Calculated properties

[DFT (r2SCAN)] La(HCO₂)₃ (lanthanum formate) (space group #160): average phonon frequency of the La atoms = 135 1/cm, average phonon frequency of the H atoms = 1651 1/cm, average phonon frequency of the C atoms = 906 1/cm, average phonon frequency of the O atoms = 468 1/cm
[hybrid DFT (HSE06)] YHf₂N₃ (space group #164), uniaxial ε_[0001] = +2%, ε⊥ = 0: wavenumber of the lowest-lying optical phonon at the Brillouin zone centre (negative if imaginary) = 97.96 1/cm
[DFT (r2SCAN)] Sc₃Pd₃In₂Sn (space group #38): reflectance at 450 nm = 47 %, reflectance at 550 nm = 56 %, reflectance at 633 nm = 55 %, reflectance at 650 nm = 56 %
[r2SCAN+U] CeIn₂GaBr₆ (space group #14): number of 4s electrons per gallium atom in filled states = 1.9, occupied Ga 4s band center relative to the valence band maximum = -3.27 eV, number of 4p electrons per gallium atom in filled states = 0.9, number of 4p electrons per bromine atom in filled states = 5.3, occupied Br 4p band center relative to the valence band maximum = -2.39 eV